Calculated properties

Within r2SCAN, NiIrPt [P4mm, #99] is found to have a bulk modulus of 267 GPa.
La₂MgCoO₆ [R3̄, #148] was studied in HSE06, where its maximum absolute site-projected moment within Co spheres equals 0.98 μ_B.
Within r2SCAN, CaNi₅ [P6/mmm, #191] is found to have a hyperbolic bandwidth of 0.00 eV and a mean interband ε″ (800–2500 nm) of 36.
In₇P₄As₂Sb [R3m, #160] was studied in PBEsol, where its lowest Γ-point phonon frequency excluding acoustic modes (imaginary reported as negative) equals 23.87 1/cm, its lattice thermal conductivity at 300 K, averaged over x, y and z equals 9.634 W/(m K), its phonon thermal conductivity perpendicular to the c-axis at 300 K equals 10.85 W/(m K), its κph ∥ c at 300 K equals 7.193 W/(m K) and its average lattice thermal conductivity of the isotopically pure crystal at 300 K equals 9.661 W/(m K).
Within r2SCAN, ZrFeAl₅ [P4/mmm, #123] is found to have a total magnetic moment per atom of 0.0 μB per atom.
Within r2SCAN+rVV10, Rb₂Au₂TiS₄ [P4₂/mcm, #132] is found to have a ΔEf of -1.1 eV atom⁻¹.
Within r2SCAN, InGaPSb [R3m, #160] (uniaxially strained by -1.5% along [112̄0]) is found to have a ⟨ε⊥⟩ of 0.349 %.
Sr₂AgHg [Amm2, #38] was studied in r2SCAN, where its ΔEf equals -0.4 eV atom⁻¹.